| Formula | Symmetry | Theory | Result |
|---|---|---|---|
| S2Si | P42/nmc | DFT (r2SCAN) | cell volume V (Z = 8) 670.1 Å³ |
| cubic SeZn | - | WC | conventional cell volume 183.5 Å³; number of atoms in the cell 8 |
| WC-type MoN | P-6m2 | DFT (PBEsol) | unit cell volume (Z = 1) 19.83 Å³ |
| Cu2Ga2La | I4/mmm | DFT (r2SCAN) | volume of the unit cell 184.2 Å³; number of formula units Z 2 |
| CrSi8W3 | C222 | SevenNet-l3i5 (machine-learned potential) | cell volume 323.2 Å³; number of formula units Z 2 |
| SnZn4Se5 | I-4 | hybrid DFT (HSE06) | volume of the unit cell 513.0 Å³; number of formula units Z 2 |
| CdCs2O7Zn5 | Pmn21 | r2SCAN+rVV10 | conventional cell volume (30 atoms) 435.6 Å³; volume per atom 14.52 Å³ |
| Al3Ga2InSb6 | Pm | DFT (PBEsol) | unit cell volume (Z = 1) 358.6 Å³; volume per atom 29.88 Å³ |